Calculated properties

r2SCAN+rVV10 gives AgNb2Te4 (Pm) a real part of the relative permittivity at 633 nm of 8.7 and an imaginary part of the dielectric function at 633 nm of 8.0.

r²SCAN predicts that Sc4Pt2AgAu (R-3m) has a real part of the relative permittivity at 633 nm of -4.4 and an imaginary part of the dielectric function at 633 nm of 5.9.

r²SCAN predicts that Mg3Ga12Sn (P4/mmm) has a real part of the relative permittivity at 633 nm of -51 and an imaginary part of the dielectric function at 633 nm of 22.

r2SCAN+U predicts that Sr4Nb3MoO12 (Im-3m) has a real part of the relative permittivity at 633 nm of 4.5 and an imaginary part of the dielectric function at 633 nm of 0.28.